First-principles data

When V₃Hf₃GeSi₂ (P6̄2m, hexagonal) is calculated with PBEsol+DMFT, the largest screened d-shell local moment in the paramagnetic phase is 0.388 μ_B, the largest instantaneous d-electron local moment is 1.925 μ_B and the quasiparticle mass renormalisation is 1.334.
When Co3Ag4Cu (P2/m) (+1.5% biaxial strain in the (001) plane) is calculated with PBEsol+DMFT, the largest screened d-shell local moment in the paramagnetic phase is 1.582 μ_B and the largest instantaneous d-electron local moment is 1.834 μ_B.
We ran PBEsol+DMFT on ZrOsCoGa (F4̄3m, cubic) and found that its largest screened d-shell local moment in the paramagnetic phase is 0.140 μ_B, its largest instantaneous d-electron local moment is 1.443 μ_B and its quasiparticle mass renormalisation is 1.380.
When molybdenum at the manganese position in MnGa₂ (P4/mmm, tetragonal) (12.5% Mo-doped) is calculated with PBEsol+DMFT, the largest screened d-shell local moment in the paramagnetic phase is 2.130 μ_B and the largest instantaneous d-electron local moment is 2.689 μ_B.
We ran PBEsol+DMFT on Ba₃CaFe₂O₉ (P3̄m1, trigonal) (remark: not the ground state) and found that its largest screened d-shell local moment in the paramagnetic phase is 2.904 μ_B and its largest instantaneous d-electron local moment is 3.167 μ_B.
When CaRuFeP₂ (I4̄m2, tetragonal) is calculated with PBEsol+DMFT, the largest screened d-shell local moment in the paramagnetic phase is 0.165 μ_B and the largest instantaneous d-electron local moment is 1.681 μ_B.
When H₄NiO₂I₂ (Pmna, orthorhombic) (at p = 2.5 GPa) is calculated with PBEsol+DMFT, the largest screened d-shell local moment in the paramagnetic phase is 1.852 μ_B and the largest instantaneous d-electron local moment is 1.894 μ_B.
When the (101̄1) facet of D019 Fe₃Ge (P6₃/mmc, hexagonal) (film 6.0 angstroms in thickness) is calculated with PBEsol+DMFT, the largest screened d-shell local moment in the paramagnetic phase is 2.131 μ_B and the largest instantaneous d-electron local moment is 2.515 μ_B.
When PdPtGe (I4̄m2, tetragonal) is calculated with PBEsol+DMFT, the largest screened d-shell local moment in the paramagnetic phase is 0.006 μ_B and the largest instantaneous d-electron local moment is 0.755 μ_B.
When DyRu2BP (Cmcm) (-1.5% biaxial strain in the (001) plane) is calculated with PBEsol+DMFT, the largest screened d-shell local moment in the paramagnetic phase is 0.043 μ_B, the largest instantaneous d-electron local moment is 1.482 μ_B and the quasiparticle mass renormalisation is 1.103.
We ran PBEsol+DMFT on Ni₇Cu₅ (Pmm2, orthorhombic) and found that its largest screened d-shell local moment in the paramagnetic phase is 0.297 μ_B, its largest instantaneous d-electron local moment is 1.016 μ_B and its quasiparticle mass renormalisation is 2.137.
When RuGaO₄ (P2₁/c, monoclinic) is calculated with PBEsol+DMFT, the largest screened d-shell local moment in the paramagnetic phase is 2.255 μ_B and the largest instantaneous d-electron local moment is 2.602 μ_B.
When MgZn₂NiO₄ (Cmmm, orthorhombic) is calculated with PBEsol+DMFT, the largest screened d-shell local moment in the paramagnetic phase is 1.894 μ_B and the largest instantaneous d-electron local moment is 1.920 μ_B.
When Fe₂Pd₃Ni₃ (Pm, monoclinic) ((001) in-plane biaxial strain of +0.75%) is calculated with PBEsol+DMFT, the largest screened d-shell local moment in the paramagnetic phase is 2.559 μ_B and the largest instantaneous d-electron local moment is 2.791 μ_B.
We ran PBEsol+DMFT on TiCoNi2 (P4/mmm) (+2% biaxial strain in the (001) plane, other dimensions held) and found that its largest screened d-shell local moment in the paramagnetic phase is 0.355 μ_B, its largest instantaneous d-electron local moment is 1.616 μ_B and its quasiparticle mass renormalisation is 1.601.
We ran PBEsol+DMFT on SrFeSn₃ (I4mm, tetragonal) and found that its largest screened d-shell local moment in the paramagnetic phase is 1.213 μ_B, its largest instantaneous d-electron local moment is 2.043 μ_B and its quasiparticle mass renormalisation is 2.017.